Crystal  Symmetry  System  Functional  Strain component in the direction normal to (001) [%]
PbO  Imm2  +1.6% biaxial strain in the (001) plane  r2SCAN  -2.374
Ba₂In₅Al₃  P4̄m2  under biaxial strain of -1.5% in the (001) plane  r2SCAN  0.966
CsRb2ReO4  I-4  +0.8% biaxial strain in the (001) plane  r2SCAN  -1.315
NaLiCuPS₄  I4̄  under biaxial strain of -1.6% in the (001) plane  r2SCAN  2.913
FeNi5  P4/mmm  +3% biaxial strain in the (001) plane  PBEsol  -3.433
Pb₂Sn₂Se₂STe  Cm  under biaxial strain of +3% in the (001) plane  HSE06  -2.783
KTaAs₂  I4̄2d  under biaxial strain of -0.8% in the (001) plane  HSE06  1.262